formula & symmetry & method & adsorption energy of H in the RPA [eV] & adsorption energy of CO in the RPA [eV] & adsorption energy of H less that of CO in the RPA [eV] \\
\hline
orthorhombic Sr₃Pd₂P₃(001) surface & Cmcm & RPA, on RPBE's structures & -0.30 & -1.43 & 1.13 \\